First-principles data

- strontium selenite in P1, No. 1: r2SCAN with spin–orbit coupling valence-band spin splitting Δv 3 meV, conduction band spin-splitting energy 0.00 meV
- NiCrSbO6 in P4_2nm, No. 102: r2SCAN+U Néel temperature TN 167 K, mean-field estimate of the ordering temperature 246 K, asymptotic Curie temperature 104 K, energy span of the magnon dispersion 140 meV, spin-wave velocity along the fastest direction 13 km/s
- C30H30Gd2N2O16 in P-1: r2SCAN+rVV10 pressure coefficient of the band gap dE_g/dP -113 meV/GPa, calculated volumetric deformation potential of the energy gap 2.00 eV, calculated rate of change of the minimum vertical gap with the natural logarithm of volume 1.75 eV, slope of ln(magnetic moment) vs. ln(volume) 0.00, inverse volume compressibility 17.7 GPa
- Rh4Pb5 in Fmmm, No. 69: DFT-r2SCAN 450 nm reflectance 51 %, 550 nm reflectance 56 %, 633 nm reflectance 61 %, 650 nm reflectance 62 %
- 2H-AgNiO2 in P63/mmc: r2SCAN+U Drude plasma energy ħΩ_p 3.10 eV, Fermi velocity vF (rms) 3.59 ×10⁵ m/s, figure of merit ρ0λ 19.2 ×10⁻¹⁶ Ω m², min. plasma freq. 2.47 eV, largest principal value of ωp 3.37 eV, resistivity–mean free path product along the best axis 16.3 ×10⁻¹⁶ Ω m²
- zirconia in P4_2/nmc, No. 137: DFT-r2SCAN specific heat at constant volume at 298 K 0.459 J/g·K
- Ga(010) on SiC(110) (zinc blende structure): r2SCAN+rVV10 (remark: this method failed its lab check) ideal work of separation 2.60 J m-2, min(W_sep, 2γ_metal) 2.60 J m-2, contact angle θ 15 degrees; vs lab value: Ga on SiC: work of adhesion 0.35 J/m² (1073 K, liquid metal)
- CaMnOS in P6_3mc, No. 186: DFT-r2SCAN modulus of the manganese nuclear quadrupole coupling e²Qq/h 55.6 MHz, Mn NQR frequency ν_NQR (highest line) 16.6 MHz, electric field gradient Vzz at O 1.84 ×10²¹ V/m², (Vxx − Vyy)/Vzz at the O site 0.07, modulus of the oxygen nuclear quadrupole coupling e²Qq/h 1.14 MHz, O NQR frequency ν_NQR (highest line) 0.341 MHz
- neodymium orthoferrite in Pnma, No. 62: r2SCAN+U single-crystal elastic constant C44 95.4 GPa, single-crystal elastic constant C55 81.0 GPa, single-crystal elastic constant C66 111 GPa
- CrMnPtZn in F-43m, No. 216: DFT-r2SCAN net spin moment 0.21 Bohr magnetons per atom
- Ti2Nb2C3N in R-3m: optB88-vdW (remark: doubtful: it includes the strain energy of another functional's geometry) formation energy per atom -1.06 eV atom⁻¹
- Mo3V in Cmcm: DFT-PBEsol electrical resistivity at 300 K 5.3 μΩ·cm
- Ca2AsI in R-3m, No. 166, 300 K: r2SCAN+rVV10 force from third-order IFCs as % of that from second-order IFCs at classical thermal displacements 19, four-phonon share of heat-carrying phonon scattering in per cent 13, coherences' conductivity κC as a percentage of total lattice thermal conductivity 3
- CaScNi2Ge2 in P-3m1, No. 164: DFT-r2SCAN unscreened free-carrier plasma energy ħω_p 3.92 eV, lowest principal unscreened plasma frequency 2.46 eV, lowest plasmon energy ħω_pl 15.19 eV, opaque-surface solar absorptance α_sol 51 %, visible light transmittance of a 10 nm film 32 %, width of the hyperbolic region 0.58 eV
- Co5Si in Cmmm, No. 65: DFT-r2SCAN net spin moment 1.37 Bohr magnetons per atom
- (11-1) GeSi2O6 surface in C2/c, No. 15: DFT-r2SCAN valence band maximum below the vacuum level 8.57 eV
- (112) Hf3InO surface in Cmcm, No. 63: DFT-r2SCAN vacuum work function 4.12 eV
- LaSeO3F in P-1: evGW0@r2SCAN calculated lowest direct band-gap energy E_dir 7.639 eV
- Y8Ge3Te3Se in R-3m, No. 166: r2SCAN+rVV10 nearest-neighbour Y–Ge distance 2.85 Å, nearest-neighbour Y–Se distance 2.96 Å, nearest-neighbour Y–Te distance 3.10 Å
- CdMn2I6 in C2/m, No. 12: DFT-HSE06 calculated 1L band gap 3.34 eV
- Ag4InGa3 in Imm2: DFT-r2SCAN 4d-projected electron count per Ag site in the occupied bands 9.8, occupied Ag 4d band centre relative to EF -5.22 eV, 5s-projected electron count per In site in the occupied bands 1.2, occupied In 5s band centre relative to EF -5.63 eV, 5p-projected electron count per In site in the occupied bands 2.2, occupied In 5p band centre relative to EF -3.66 eV
- SrCu4F12 in Im-3: DFT-r2SCAN (remark: metallic, and in good metals electrons carry most of the heat) K/G 0.99, longitudinal elastic wave velocity (vl) 4.89 km/s, shear wave velocity 3.21 km/s, mean sound velocity vm 3.52 km/s, θD 444 K, lower limit of lattice thermal conductivity 1.1 W/(m K)
- Ag3ZnFe3F14 in R-3m, No. 166: DFT-HSE06 calculated direct band gap 1.35 eV
- gadolinium stannate in Fd-3m, No. 227, temperature: 300: Boltzmann equation in PET-OMat, on a structure that the potential relaxed and DFT didn't proportion of lattice thermal conductivity due to interband phonon tunnelling at 300 K (Boltzmann transport, machine-learned interatomic potential) 16.66 %, 4ph share of the total scattering rate of heat-carrying phonons at 300 K (phonon BTE with an ML potential) 11.5 %, MLIP-BTE mean free path Λ50 at 50% thermal conductivity accumulation at 300 K 30.2 nm, BTE-calculated a-axis lattice thermal conductivity κL at T = 300 K using a machine learning potential (MLP) 3.04 W/(m K), b-axis lattice thermal conductivity at 300 K (machine-learned interatomic potential, phonon BTE) 3.04 W/(m K), phonon thermal conductivity along the c axis at 300 K from the BTE with an ML potential 3.04 W/(m K)